Computed values

At the PET-OMat-S+D3(BJ) (machine-learned potential) level, trigonal ZrVI$_{6}$ (space group P-31m) (8 GPa) (remark: not the ground state) shows a frequency of the lowest Γ-point optical mode (negative values denote imaginary frequencies) of 70.51 cm⁻¹.
According to HSE06+SOC, holes in BaNi2P4 (space group Immm) has a thermoelectric power (TEP) at 900 K with doping of 1e+18 per cubic centimetre of 18 μV/K, a thermoelectric power (TEP) at 900 K with doping of 1e+19 per cubic centimetre of 18 μV/K, a thermoelectric power (TEP) at 900 K with doping of 1e+20 per cubic centimetre of 18 μV/K and a thermoelectric power (TEP) at 900 K with doping of 1e+21 per cubic centimetre of 18 μV/K.